## 24R-SiC, temp. 600 K
r²SCAN results
cubic anharmonicity of the forces at classical thermal amplitudes as a percentage of the harmonic term: 15
percent of heat-carrying phonon scattering due to four-phonon processes: 3
coherences' conductivity κC as a percentage of total lattice thermal conductivity: 1

## Sc₆AsTe₃S₂ (space group C2/m)
r²SCAN results
ρλ along the worst axis: 68.9 ×10⁻¹⁶ Ω m²

## Ge4TeSe3 (space group R3m), Te 3d5/2 core level
HSE06 results
core-level-to-VBM binding energy difference: 569.74 eV

## Zn3SbI3 (space group Pm)
r2SCAN+rVV10 results
net magnetization: 0.00 μB per atom

## SnTe₀.₇₅Se₀.₂₅ (space group Pnma), randomly mixed alloy
HSE06 results
calculated direct band gap: 1.12 eV

## rutile-type ZnF₂, temp. 300 K
r²SCAN results
cubic anharmonicity of the forces at classical thermal amplitudes as a percentage of the harmonic term: 21
percent of heat-carrying phonon scattering due to four-phonon processes: 12
coherences' conductivity κC as a percentage of total lattice thermal conductivity: 5

## Zn₂NiMn₃O₈ (space group C2/m)
r2SCAN+U results
volume magnetization μ0M: 0.72 T

## Ba₃Al₂Ge₄ (space group C2/m)
r²SCAN results
remark: metallic, and in good metals electrons carry most of the heat
K/μ: 1.41
longitudinal wave speed cL: 4.19 km s⁻¹
transverse wave speed cT: 2.53 km s⁻¹
mean acoustic wave velocity: 2.80 km s⁻¹
Debye temperature: 277 K
lower limit of lattice thermal conductivity: 0.57 W/(m·K)

## Na₄GaCl₅ (space group C2/m), -2% equibiaxial strain in (001)
LDA results
calculated minimum direct energy gap: 3.832 eV

## Au₂GaGe (space group R3m)
r²SCAN results
Au 5d PDOS at EF (states/eV/Au atom): 0.10
Ga 4s PDOS at EF (states/eV/Ga atom): 0.14
Ga 4p PDOS at EF (states/eV/Ga atom): 0.35
Ge 4s PDOS at EF (states/eV/Ge atom): 0.10
Ge 4p PDOS at EF (states/eV/Ge atom): 0.54

## Ba₂GaAl₇ (space group P-4m2)
r²SCAN results
CIELAB lightness L*: 82
color coordinate a*: 0.00
colour coordinate b*: -4
colour coordinate C* (CIELAB): 4

## KHoP₄O₁₂ (space group C2/c)
r²SCAN results
K/μ: 1.18
longitudinal wave speed cL: 4.78 km s⁻¹
transverse wave speed cT: 3.01 km s⁻¹
mean acoustic wave velocity: 3.32 km s⁻¹
Debye temperature: 421 K
lower limit of lattice thermal conductivity: 1.1 W/(m·K)

## LiFeWO4Cl (space group P21/m)
r2SCAN+U results
unsigned on-site spin magnetic moment (Fe, w/ SOC): 3.40 Bohr magnetons

## Sn₂GeSi (space group P-6m2)
LDA results
lowest Γ-point phonon frequency excluding acoustic modes (imaginary reported as negative): 38.69 cm-1

## K₂IrCl₄F₂ (space group C2/m)
r²SCAN results
CBM effective mass: 6.40 m₀

## a-HfSiO₄–largely disordered LuZr interface, with 2 interfacial O atoms per nm²
r²SCAN results
remark: a learned potential made the glass; this method failed its lab check
effective work function of the metal on the dielectric: 3.590 eV

## Sn₂WMo₂S₁₀ (space group P1), neutral sulfur-site vacancy (site 3 of 6), 30-atom supercell
HSE06 results
calculated widest DOS gap near the Fermi level EF: 0.370 eV
calculated gap between the highest occupied and lowest unoccupied levels: 0.370 eV

## La2Rh4ZnP3 (space group P-4m2)
r²SCAN results
unscreened Drude plasma energy: 3.11 eV
minimum unscreened plasma energy over polarizations: 1.87 eV
lowest plasmon energy: 16.12 eV
solar absorptivity of the opaque material: 48 %
T_vis of a 10 nm film: 29 %
width of the hyperbolic region: 0.00 eV

## Fe2Ga2Ge (space group P-3m1)
r2SCAN+rVV10 results
remark: not the ground state
formation energy: -0.02 eV per atom

## Na2Cu(NO3)4 (space group P21/c), Na migration by the vacancy mechanism, charge: 1, path: the easiest
HSE06 on a learned potential's paths results
E_mig: 0.40 eV

## CsTaBr6 (space group C2/m)
vdW-DF-C09 results
remark: doubtful: it relaxed to a cell whose proportions differ from the given one's by over 8%
formation energy: -1.71 eV per atom

## TaNi₂ (space group Fd-3m)
SevenNet-l3i5 (machine-learned potential) results
incompressibility: 238 GPa

## Sc₃Rh₂ (space group P4/mmm)
r²SCAN results
interband imaginary permittivity ε″ at 0.5 eV: 80
interband imaginary permittivity ε″ at 0.75 eV: 49
interband imaginary permittivity ε″ at 1 eV: 42
interband imaginary permittivity ε″ at 1.25 eV: 24
interband imaginary permittivity ε″ at 1.5 eV: 16
interband imaginary permittivity ε″ at 2 eV: 12

## AlIn₂Sb₃ (space group Imm2), under uniaxial strain of +1% in the [100] direction
HSE06 results
N(E) within ~0.4 eV of EF: 0.287 states/eV per atom